Calculated properties

According to r²SCAN, Ti3CPN (#164) has a g(E_F) of 0.22 per eV per atom.

At the r²SCAN level, HfZrAs (Pnma) shows a g(E_F) of 0.68 per eV per atom.

At the r²SCAN level, AgBiO(AsO4) (#15) shows a g(E_F) of 0.16 per eV per atom.

According to r²SCAN, Mg2RuRhAs2 (#72) has a g(E_F) of 0.43 per eV per atom.

According to r²SCAN, Zr3Pt12Ga (#123) has a g(E_F) of 0.29 per eV per atom.

According to r²SCAN, V12P7 (#174) has a g(E_F) of 0.49 per eV per atom.

According to r²SCAN, Y2HfIr4Si3 (P-4m2) has a g(E_F) of 0.36 per eV per atom.

According to r²SCAN, Sc6AlAs2 (#189) has a g(E_F) of 0.51 per eV per atom.

According to r2SCAN+rVV10, BaCaCuSb2 (#36) has a g(E_F) of 0.54 per eV per atom.

According to r²SCAN, Ti5Rh6Au (#71) has a g(E_F) of 0.68 per eV per atom.

According to r²SCAN, Y2CuAs2 (P63/mmc) has a g(E_F) of 0.32 per eV per atom.

At the r²SCAN level, Ir6Sn5B2 (P-62m) shows a g(E_F) of 0.19 per eV per atom.